Simulation summary

HSE06 gives CsZnScS3 [Cmcm] an a-axis lattice thermal conductivity at 300 K (BTE, HSE06) of 3.57 W/(m K), a lattice thermal conductivity κb at 300 K from HSE06 BTE calculations of 0.82 W/(m K), a HSE06 lattice thermal conductivity κ_lat in the c direction at 300 K from the phonon Boltzmann equation of 2.25 W/(m K), a phonon mean-free-path at a normalised accumulated thermal conductivity of 0.5 at 300 K (Peierls–Boltzmann equation, HSE06) of 8.5 nm, an average isotopically pure lattice thermal conductivity at 300 K (BTE, HSE06) of 2.24 W/(m K) and a 4-phonon scattering normalised by total scattering for heat-transporting modes at 300 K (phonon Boltzmann equation, HSE06 hybrid DFT) of 14.4 %.